Computed values

Nb2AuAl3 (R-3m) / MACE-MPA-0 (machine-learned potential) / lowest optical phonon at the zone centre (negative if imaginary) 43.74 cm⁻¹
Mo2SeS3 (P-6m2) / r2SCAN+rVV10 / highest phonon frequency 468 cm-1 / mean phonon frequency 272 cm-1 / Debye temperature of the mean phonon frequency 522 K / widest phonon gap 34 cm-1 / zero point energy 50.6 meV/atom / isochoric specific heat at 298 K 0.349 J/(g K)
LaIr3Pd2 (P6/mmm, #191) / r²SCAN / unscreened plasma energy of free electrons 4.96 eV / least unscreened plasma energy over polarisations 4.39 eV / lowest plasmon 10.47 eV / plasmonic quality −ε1/ε2 at 633 nm 0.38 / sunlight absorbed by an opaque piece 32 % / daylight through a 10 nm film 17 %
Sc2SnSe4 (Pnma) / r2SCAN+rVV10 / shear modulus 30 GPa / Young's modulus 75 GPa
PdInGe (F-43m) / r²SCAN / electrons per atom (filled shells, Ge 4s) 1.5 / band centre from the Fermi level (filled shells, Ge 4s) -8.28 eV / electrons per atom (filled shells, Ge 4p) 2.6 / band centre from the Fermi level (filled shells, Ge 4p) -3.31 eV
zircon-type scandium vanadate (I4_1/amd, #141) / r²SCAN / electron self-trapping energy 0.17 eV / depth of the self-trapped electron's level 1.05 eV
BaCdAsF (P4/nmm) / r²SCAN / rms displacement along one axis at 298 K (Ba) 0.102 Å / rms displacement along one axis at 298 K (Cd) 0.111 Å / rms displacement along one axis at 298 K (As) 0.100 Å / rms displacement along one axis at 298 K (F) 0.115 Å
Zr2TiN(001) surface (Immm, #71), outermost layer Zr, subsurface TiN / r²SCAN / surface energy 1.87 J/m2